First-principles data

We ran r2SCAN meta-GGA on chromium palladium antimonide (Cr2Pd9Sb) [P4/mmm] and found that its distance to the convex hull is 19 meV/atom, its cohesive energy is 4.10 eV per atom, its density of states at the Fermi level is 0.94 per eV per atom, its bare electronic specific heat coefficient γ is 26.6 mJ/(mol K²), its density is 10.74 g/cc and its heat of formation with spin-orbit effects included is -0.228 eV per atom.
When TbPd2Ge [Pnma] is calculated with r2SCAN meta-GGA, the distance to the convex hull is 0.0 meV/atom, the density of states at the Fermi level is 0.33 per eV per atom, the bare electronic specific heat coefficient γ is 3.12 mJ/(mol K²) and the density is 10.11 g/cc.